Calculated properties

At the r2SCAN+rVV10 level, C8H16Au2N8Pt (space group P-1, #2) shows a mean Bader charge (Pt) of 0.71 e, a mean Bader charge (Au) of 0.30 e, a mean Bader charge (C) of 0.58 e, a mean Bader charge (N) of -1.25 e and a mean Bader charge (H) of 0.26 e.
At the r2SCAN+rVV10 level, C17H17BrO5 (space group P21) shows a mean Bader charge (C) of 0.26 e, a mean Bader charge (H) of 0.09 e, a mean Bader charge (O) of -1.18 e and a mean Bader charge (Br) of -0.07 e.
At the r²SCAN level, Ti4RhN2 (space group Cmcm) shows a mean Bader charge (Ti) of 1.45 e, a mean Bader charge (Rh) of -2.06 e and a mean Bader charge (N) of -1.88 e.
At the r²SCAN level, Mg2NbPd3Sb3 (space group Cc, #9) shows a mean Bader charge (Mg) of 1.63 e, a mean Bader charge (Nb) of 1.34 e, a mean Bader charge (Pd) of -1.18 e and a mean Bader charge (Sb) of -0.35 e.
According to r²SCAN, Zr3TaN4 (space group R-3m) has a mean Bader charge (Zr) of 1.95 e, a mean Bader charge (Ta) of 2.00 e and a mean Bader charge (N) of -1.96 e.
At the r²SCAN level, NbAl12 (space group Im-3, #204) shows a mean Bader charge (Nb) of -1.29 e and a mean Bader charge (Al) of 0.11 e.
According to r²SCAN, Ba3Zn2Al2 (space group Pbcm) has a mean Bader charge (Ba) of 1.03 e, a mean Bader charge (Zn) of -0.82 e and a mean Bader charge (Al) of -0.73 e.
According to r2SCAN+rVV10, La3Si3Cl2 (space group C2/m, #12) has a mean Bader charge (La) of 1.56 e, a mean Bader charge (Si) of -1.02 e and a mean Bader charge (Cl) of -0.80 e.
At the r2SCAN+U level, K5Ti2F12 (space group P1, #1) shows a mean Bader charge (K) of 0.91 e, a mean Bader charge (Ti) of 2.39 e and a mean Bader charge (F) of -0.78 e.
At the r²SCAN level, Cu2ZrTeSeS (space group C2/m, #12) shows a mean Bader charge (Cu) of 0.30 e, a mean Bader charge (Zr) of 1.91 e, a mean Bader charge (Te) of -0.74 e, a mean Bader charge (Se) of -0.73 e and a mean Bader charge (S) of -1.04 e.
According to r²SCAN, Y2Rh9B6 (space group P6/mmm, #191) has a mean Bader charge (Y) of 1.86 e, a mean Bader charge (Rh) of -0.41 e and a mean Bader charge (B) of -0.01 e.
According to r²SCAN, AgPt2Te3 (space group P-3m1, #164) has a mean Bader charge (Ag) of 0.30 e, a mean Bader charge (Pt) of -0.45 e and a mean Bader charge (Te) of 0.20 e.
At the r²SCAN level, Sc2FeAl8 (space group P4/mmm) shows a mean Bader charge (Sc) of 1.30 e, a mean Bader charge (Fe) of -3.87 e and a mean Bader charge (Al) of 0.16 e.
According to r²SCAN, Fe2SiS4 (space group Pnma) has a mean Bader charge (Fe) of 1.15 e, a mean Bader charge (Si) of 2.66 e and a mean Bader charge (S) of -1.24 e.
According to r²SCAN, AgRh5Se8 (space group F-43m, #216) has a mean Bader charge (Ag) of 0.31 e, a mean Bader charge (Rh) of 0.31 e and a mean Bader charge (Se) of -0.23 e.
According to r²SCAN, Zr2NbMoC4 (space group R3m, #160) has a mean Bader charge (Zr) of 1.99 e, a mean Bader charge (Nb) of 1.88 e, a mean Bader charge (Mo) of 1.48 e and a mean Bader charge (C) of -1.83 e.
According to r²SCAN, Ni12Zn3Ga (space group P4/mmm, #123) has a mean Bader charge (Ni) of -0.12 e, a mean Bader charge (Zn) of 0.32 e and a mean Bader charge (Ga) of 0.46 e.
According to r²SCAN, cubic Laves phase HfCo2 has a mean Bader charge (Hf) of 1.42 e and a mean Bader charge (Co) of -0.71 e.
According to r2SCAN+rVV10, Ba3AgI2 (space group C2/m, #12) has a mean Bader charge (Ag) of -1.69 e, a mean Bader charge (Ba) of 1.20 e and a mean Bader charge (I) of -0.96 e.
At the r2SCAN+rVV10 level, La5Sn2OSe (space group P4/mmm, #123) shows a mean Bader charge (La) of 1.37 e, a mean Bader charge (Sn) of -1.93 e, a mean Bader charge (O) of -1.42 e and a mean Bader charge (Se) of -1.54 e.
At the r²SCAN level, Sc4P3 (space group R-3m, #166) shows a mean Bader charge (Sc) of 1.41 e and a mean Bader charge (P) of -1.87 e.
According to r²SCAN, MnCoAl12 (space group Amm2) has a mean Bader charge (Co) of -4.52 e and a mean Bader charge (Al) of 0.72 e.
At the r2SCAN+rVV10 level, C13H16O4 (space group P-1, #2) shows a mean Bader charge (C) of 0.26 e, a mean Bader charge (H) of 0.09 e and a mean Bader charge (O) of -1.19 e.
At the r²SCAN level, Cu3V(PO4)4 (space group Pm, #6) shows a mean Bader charge (Cu) of 1.43 e, a mean Bader charge (V) of 2.37 e, a mean Bader charge (P) of 3.86 e and a mean Bader charge (O) of -1.38 e.